Formula  Space group  Case  Method  Remark  Result
ScNb2Mn3  P4/mmm  at 4 GPa  r2SCAN  doubtful: the cells may be in different spin or electronic states, so their differences needn't come from the stated change  lowest Γ-point phonon frequency excluding acoustic modes (imaginary reported as negative) 76.46 cm-1
Hf2ZrPd4Ge2Si2  Immm  -  PBEsol  -  lowest Γ-point phonon frequency excluding acoustic modes (imaginary reported as negative) 76.10 cm-1
Na4Au2PAs  Amm2, #38  -  HISS  -  lowest Γ-point phonon frequency excluding acoustic modes (imaginary reported as negative) 51.02 cm-1
CuAu2AsTe4  I-42m, #121  -  MACE-MPA-0 (machine-learned potential)  -  lowest Γ-point phonon frequency excluding acoustic modes (imaginary reported as negative) 26.01 cm-1
Sn3InO  Pm-3m, #221  -  SevenNet-l3i5 (machine-learned potential)  -  lowest Γ-point phonon frequency excluding acoustic modes (imaginary reported as negative) -237.7 cm-1
ilmenite NiTiO3  R-3, #148  +4.5% uniaxial strain along [1-100], other dimensions held  HSE06  not the ground state  lowest Γ-point phonon frequency excluding acoustic modes (imaginary reported as negative) 171.7 cm-1
BaSrO4  Cmmm, #65  +0.5% biaxial strain in the (100) plane  r2SCAN+D4  -  lowest Γ-point phonon frequency excluding acoustic modes (imaginary reported as negative) -70.14 cm-1; average ε∞ 3.234; isotropically averaged refractive index n(λ → ∞) 1.798
HRhS2  Pmn2_1, #31  -2% biaxial strain in the (010) plane  HSE06+D3  -  lowest Γ-point phonon frequency excluding acoustic modes (imaginary reported as negative) 98.67 cm-1